We ran r²SCAN on Mo8Ni [I4/mmm] and found that its conventional cell volume is 272.9 Å³, its number of formula units Z is 2 and its volume per atom is 15.16 Å³. We ran GGA-PBE on CaNiIn4 [Cmcm] and found that its unit cell volume (Z = 4) is 555.8 Å³.